DFT results

At the r²SCANh level, trigonal YTiTaO₆ (space group P312) shows a unit cell volume (9 atoms) of 111.2 Å³.
At the r²SCAN level, Sr2LaTaO6 (space group R-3) shows a unit cell volume (hexagonal axes) of 458.3 Å³ and a number of atoms in the cell of 30.
At the HSE03 level, orthorhombic CaAuCu (space group Imm2) shows a unit cell volume of 250.8 Å³ and a number of formula units Z of 4.
At the WC level, MgCd3Te4 (space group Amm2) shows a unit cell volume of 548.6 Å³, a number of formula units Z of 2 and a volume per atom of 34.29 Å³.
At the rev-vdW-DF2 level, SnAsSe3 (space group R-3) shows a unit cell volume (hexagonal axes) of 854.6 Å³, a number of atoms in the cell of 30 and a volume per atom of 28.49 Å³.
According to PET-OMat-S+D3(BJ) (machine-learned potential), trigonal HfZr₂S₆ (space group P-31m) has a unit cell volume of 195.4 Å³, a number of formula units Z of 1 and a volume per atom of 21.71 Å³.
According to r²SCAN+rVV10, rhombohedral Si₂S₃ (space group R-3m) has a unit cell volume (hexagonal axes, 15 atoms) of 261.4 Å³ and a volume per atom of 17.43 Å³.
According to SevenNet-l3i5+D3(BJ) (machine-learned potential), orthorhombic Sb₂S₃ (space group Pnma) has a unit cell volume of 467.6 Å³, a number of formula units Z of 4 and a volume per atom of 23.38 Å³.
At the HSE06 level, tetragonal ordered Sr₀.₅Ca₀.₅CrO₄ (space group I-4m2) shows a unit cell volume of 351.8 Å³ and a number of atoms in the cell of 24.
At the r²SCAN level, hexagonal TiPdSi (space group P6₃mc) shows a unit cell volume of 91.15 Å³ and a number of formula units Z of 2.
According to PBEsol, monoclinic YAgSe₂ (space group C2/m) has a unit cell volume (16 atoms) of 396.9 Å³ and a volume per atom of 24.81 Å³.
According to r²SCAN, monoclinic HfTaZrSi₆ (space group P2) has a unit cell volume (Z = 1) of 140.3 Å³.
At the PBE+D3(BJ) level, monoclinic H₄MgZnO₄ (space group C2/m) shows a unit cell volume of 161.2 Å³ and a number of formula units Z of 2.
According to PET-OMat-S (machine-learned potential), monoclinic LaS₂ (space group C2/m) has a unit cell volume (Z = 4) of 312.0 Å³.
According to SevenNet-0 (machine-learned potential), orthorhombic Ti₂Nb₃C₂N₃ (space group Amm2) has a unit cell volume of 218.0 Å³, a number of atoms in the cell of 20 and a volume per atom of 10.90 Å³.
According to Stillinger-Weber (force field), tetragonal ordered CdS₀.₄Te₀.₆ (space group I-4m2) has a unit cell volume of 601.9 Å³ and a number of atoms in the cell of 20.